DFT results

When SrCu2S2 [I41/amd] is calculated with DFT (r2SCAN), the average Bader charge of Sr is 1.55 e, the average Bader charge of Cu is 0.37 e and the average Bader charge of S is -1.14 e. When a RbNdS₂(101̄1) (R3̄m)/Ga₂Te₅(101) (I4/m) junction, lattice match 2 is calculated with r²SCAN+rVV10, the work of separation is 0.365 J m⁻², the shortest film–substrate distance is 2.29 Å and the interface dipole is -1.60 eV.